Simulation summary

* SnSi3O8 [C2, #5]: MACE-MPA-0+D3(BJ) (machine-learned potential) conventional cell volume 363.3 Å³, number of formula units Z 2, volume per atom 15.14 Å³
* Sn4PbZnSe6 [C2/m]: MACE-MPA-0 (machine-learned potential) cell volume V 642.4 Å³, number of atoms in the cell 24
* baddeleyite-type TiO2 [P2_1/c, #14]: optB88-vdW cell volume 117.6 Å³, number of atoms in the cell 12, volume per atom 9.801 Å³
* AgScSi [P-6m2, #187]: AM05 unit cell volume (Z = 1) 51.09 Å³, volume per atom 17.03 Å³
* Zn2HgRb2GeTe6 [C2/c, #15]: r2SCAN+rVV10 unit cell volume 3352 Å³, number of atoms in the cell 96
* Hg2Cu2Nb [I4/mmm, #139]: r2SCAN meta-GGA volume of the unit cell 170.2 Å³, number of atoms in the cell 10
* CaSiO3 [Cmcm, #63]: HSE06 hybrid DFT cell volume (20 atoms) 186.4 Å³
* Al5GaP4As2 [Cm, #8]: DFT-LDA unit-cell volume 497.2 Å³, number of formula units Z 2
* CoScSi [P4/nmm, #129]: r2SCAN meta-GGA unit-cell volume 90.36 Å³, number of atoms in the cell 6
* ordered WRu3Si0.5Ge1.5 [I4mm, #107]: r2SCAN meta-GGA cell volume V 329.9 Å³, number of atoms in the cell 24, volume per atom 13.74 Å³
* B1 AlN: DFT-LDA unit-cell volume (Z = 4) 64.91 Å³
* infinite-layer NiLaO2: HSE06+D3 volume of the conventional unit cell (Z = 1) 50.80 Å³
* GeAs [C2/m, #12]: r2SCANh unit cell volume (16 atoms) 417.8 Å³, volume per atom 26.11 Å³
* BiPd5RhMg5 [Pmmm, #47]: r2SCAN meta-GGA unit cell volume 394.6 Å³, number of formula units Z 2
* CeS [Fm-3m]: vdW-DF2 conventional cell volume (Z = 4) 212.4 Å³
* Re4TaTi [F-43m, #216]: r2SCAN meta-GGA cell volume V (Z = 4) 388.2 Å³